First-principles data

Ba3Ga2 in C2/c was studied in r2SCAN, where its electric field gradient V_zz at Ga equals -4.75 ×10²¹ V/m², its Ga quadrupolar asymmetry parameter η_Q equals 0.13, its absolute value of the nuclear quadrupole coupling constant of gallium equals 19.6 MHz and its highest ν_NQR(Ga) equals 9.85 MHz. Within r2SCAN, ScHfSn4 in Amm2 is found to have an electric field gradient V_zz at Sc of 0.24 ×10²¹ V/m², a Sc quadrupolar asymmetry parameter η_Q of 0.52, an absolute value of the nuclear quadrupole coupling constant of scandium of 1.30 MHz, a highest ν_NQR(Sc) of 0.271 MHz, an electric field gradient V_zz at Hf of -3.55 ×10²¹ V/m² and a Hf quadrupolar asymmetry parameter η_Q of 0.07. TiNb4Tc5 in P4/mmm was studied in r2SCAN, where its electric field gradient V_zz at Ti equals -0.31 ×10²¹ V/m², its Ti quadrupolar asymmetry parameter η_Q equals 0.00, its absolute value of the nuclear quadrupole coupling constant of titanium equals 1.86 MHz and its highest ν_NQR(Ti) equals 0.399 MHz. Within r2SCAN+rVV10, C6H5N2Cl in P-1 is found to have an electric field gradient V_zz at Cl of 3.61 ×10²¹ V/m², a Cl quadrupolar asymmetry parameter η_Q of 0.17, an absolute value of the nuclear quadrupole coupling constant of chlorine of 7.13 MHz and a highest ν_NQR(Cl) of 3.58 MHz.